According to DFT-r2SCAN, orthorhombic Cs3AgSn4 intermetallic (Cmcm) (non-spin-polarized) has an E_f of -0.29 eV per atom. According to vdW-DF2, Heusler ScPd2Sn (Fm-3m) has an average DOS within approximately ±0.2 eV of the Fermi level of 0.593 states/eV per atom and a mean Fermi speed of 4.756 10⁵ m/s.